Within r2SCAN, palladium zinc arsenide (Pd38Zn6As) in Amm2 is found to have a unit-cell volume (Z = 2) of 1339 Å³. NaAsS2 in P2_1/c was studied in r2SCANh, where its unit-cell volume equals 377.6 Å³, its number of formula units Z equals 4 and its volume per atom equals 23.60 Å³. Within PBEsol+D3(BJ), KS3Br in R3m is found to have a unit-cell volume (hexagonal axes) of 417.7 Å³, a number of atoms in the cell of 15 and a volume per atom of 27.84 Å³. Within EAM (force field), MgAu2Al intermetallic in Fm-3m is found to have a unit-cell volume of 292.6 Å³ and a number of atoms in the cell of 16. Mg2CoZn3 intermetallic in R-3m was studied in MACE-MPA-0 (machine-learned potential), where its unit-cell volume (hexagonal axes, Z = 3) equals 278.0 Å³ and its volume per atom equals 15.44 Å³. Within PET-OMat-S+D3(BJ) (machine-learned potential), In2Ga4AsP3Sb2 in C2 is found to have a unit-cell volume (24 atoms) of 602.7 Å³ and a volume per atom of 25.11 Å³. SrCuSb in P63/mmc was studied in PET-OMAD-S (machine-learned potential), where its unit-cell volume (6 atoms) equals 150.9 Å³ and its volume per atom equals 25.15 Å³. Within r2SCAN, Ba2Pt2Zn intermetallic in Fdd2 is found to have a unit-cell volume (Z = 8) of 1040 Å³. lead tin bromide (PbSnBr4) in C2/m was studied in r2SCAN+rVV10, where its unit-cell volume equals 413.2 Å³ and its number of atoms in the cell equals 12. Within PET-OMAD-S (machine-learned potential), Sn2GeSeTe2 in P3m1 is found to have a unit-cell volume of 166.5 Å³ and a number of formula units Z of 1. Within r2SCAN, calcium cobalt aluminum silicide (CaCo2AlSi2) in Cmmm is found to have a unit-cell volume (Z = 2) of 175.4 Å³ and a volume per atom of 14.62 Å³. Heusler TiFe2Sn was studied in MACE-MPA-0 (machine-learned potential), where its unit-cell volume (16 atoms) equals 220.1 Å³ and its volume per atom equals 13.76 Å³. Within PBEsol, phase III KNO3 is found to have a unit-cell volume (hexagonal axes, Z = 3) of 230.2 Å³. Within r2SCAN+rVV10+SOC, Mg4Pt2PdIn intermetallic in R-3m is found to have a unit-cell volume (hexagonal axes, Z = 3) of 397.5 Å³. beta-Li3Sb was studied in PBEsol, where its unit-cell volume equals 273.6 Å³ and its number of formula units Z equals 4. platinum boride (Pt2B) in P6_3/mmc was studied in LDA, where its unit-cell volume (6 atoms) equals 73.78 Å³ and its volume per atom equals 12.30 Å³.